Simulation summary

Q: What does MS-B86bl give for Nb2MnVPt4 (Cmmm)?
A: The net moment is 0.5 μB per atom.

Task: estimate the r2SCAN meta-GGA result for ZrTaNb6 (Amm2).
Answer: energy of formation 0.1 eV per atom

Q: What does r2SCAN meta-GGA give for WBeB (Pnma)?
A: The bulk modulus is 273 GPa.

Q: What does r2SCAN+rVV10 give for an Ag3SbS4(101) slab (I-42m) (remark: perhaps lowered by a distortion)?
A: The surface energy is 0.4 J/m².

Q: What does DD-PBE0 give for Ba3SrSn2O8 (Amm2)?
A: The calculated smallest direct gap is 5.039 eV.

Task: estimate the SevenNet-l3i5 (machine-learned potential) result for HgZn5Se4Te2 (P31m).
Answer: bulk modulus 49 GPa

Task: estimate the r2SCAN meta-GGA result for SnSi4C5 (P3m1).
Answer: lowest optical phonon at the zone centre (negative if imaginary) 105.9 cm⁻¹, mean lattice thermal conductivity at 300 K 143.0 W/(m K), lattice thermal conductivity across the c axis at 300 K 185.4 W/(m K) and mean lattice thermal conductivity at 300 K with a single isotope of each element 179.9 W/(m K)

Task: estimate the HSE06 hybrid DFT result for electrons in the conduction band of Er2O2(CN2) (P-3m1).
Answer: Seebeck coefficient at 600 K (doping 1e+18 per cm³) -544 μV/K, Seebeck coefficient at 600 K (doping 1e+19 per cm³) -348 μV/K, Seebeck coefficient at 600 K (doping 1e+20 per cm³) -166 μV/K and Seebeck coefficient at 600 K (doping 1e+21 per cm³) -51 μV/K

Task: estimate the r2SCAN+rVV10 result for Pd7Se4(010) on TiS2(0001) (remark: this method failed a lab check: work of separation).
Answer: work of separation 1.16 J/m²

Q: What does HSE06 hybrid DFT give for interstitial Te in Mg3ZnTe4 (P-43m)?
A: The transition level above valence band (+2/+1) is 0.10 eV, the transition level below conduction band (+2/+1) is 2.72 eV, the transition level above valence band (+1/0) is 0.30 eV, the transition level below conduction band (+1/0) is 2.52 eV, the transition level above valence band (0/-2) is 2.28 eV and the transition level below conduction band (0/-2) is 0.54 eV.

Q: What does HSE06 hybrid DFT give for Bi3SbS6 (Cmc21)?
A: The electronic permittivity is 11.1, the refractive index is 3.34, the birefringence is 0.315, the reflectance below the gap is 0.290 and the electronic polarisability is 48.3 Å³ per formula unit.

Q: What does GGA-PBEsol give for HfTiNbN3 (I4mm)?
A: The energy of formation is -1.6 eV per atom.

Task: estimate the PET-OMAD-S (machine-learned potential) result for Ba2Ca6ZnAg3 (I4mm).
Answer: shear modulus (Hill average) 13.39 GPa, Young's modulus (Hill average) 33.71 GPa, highest zone-centre vibration of the computed cell 177.2 cm⁻¹, energy of mixing from BaCa3Zn2 and BaCa3Ag2 in the P4mm structure -1.043 meV/atom, Poisson's ratio (Hill average) 0.259 and longitudinal speed of sound in a polycrystal 3.240 km/s

Q: What does r2SCAN meta-GGA give for PdCuSn2 (P-3m1)?
A: The interband ε2 (3 eV) is 7.6 and the interband ε2 (5 eV) is 5.7.

Q: What does r2SCAN with HSE06 band edges give for a native O interstitial (O_i) in alpha-Li5AlO4?
A: The unpaired electrons (charge +1) is 1, the unpaired electrons (charge 0) is 0.00, the unpaired electrons (charge -1) is 1 and the unpaired electrons (charge -2) is 0.00.

Q: What does r2SCAN shifted to the HSE06 gap give for Sr2B5O9(OH) (P21/c)?
A: The onset of direct absorption at 1 per μm is 7.03 eV, the calculated onset above band gap is 0.43 eV, the onset of direct absorption at 10 per μm is 8.38 eV, the direct absorption at 589 nm is 0.00 per μm and the efficiency of an ideal solar cell 0.5 μm thick by direct absorption is 0.0 %.

Task: estimate the HSE06 hybrid DFT result for the vacancy-Mg pair (VGa–MgZn) in InGaZnO4 (P2/m) (chemically ordered alloy) (remark: the host may rearrange around Mg_Zn–v_Ga(0); the host may rearrange around v_Ga(0); v_Ga can rearrange into a lower defect).
Answer: binding energy (positive if they attract) (Mg_Zn(0) + v_Ga(0) → Mg_Zn–v_Ga(0)) 0.07 eV

Task: estimate the r2SCAN meta-GGA result for LaTi4N6 (Cmcm).
Answer: energy of formation -1.7 eV per atom

Task: estimate the r2SCAN with HSE06 band edges result for substitutional F on the O site (FO) in MgSn2O3 (Pnma) (4c site (0.04, 0.25, 0.27), most favorable growth conditions for this defect) (remark: further charges may be stable).
Answer: formation energy with Fermi level in mid gap 0.87 eV

Q: What does r2SCAN meta-GGA give for SrGa2Sn2 (I4/mmm)?
A: The resistivity times mean free path along worst axis is 66.2 ×10⁻¹⁶ Ω m².

Task: estimate the r2SCAN+U result for CaSc2VO6 (P1) (absolute temperature 300 K).
Answer: frequency below which heat is carried (50%) 70 cm-1 and frequency below which heat is carried (90%) 192 cm-1

Task: estimate the r2SCAN meta-GGA result for La2O2(O2) (C2/m) (absolute temperature 300 K).
Answer: cubic forces at classical thermal displacements percent of harmonic 17 and tunnelling percent of conductivity 3

Task: estimate the r2SCAN+rVV10 with HSE06 band edges result for CoSi2(110) deposited on Ca2Ga2O5(010) (remark: this method failed a lab check: a barrier's change between two metals on one substrate).
Answer: electron barrier 0.897 eV and hole barrier 3.11 eV

Q: What does r2SCAN+rVV10 give for C4H8Li2O8 (P-1)?
A: The nearest neighbours (H–O) is 0.98 Å, the nearest neighbours (H–C) is 1.10 Å, the nearest neighbours (C–O) is 1.25 Å and the nearest neighbours (Li–O) is 1.84 Å.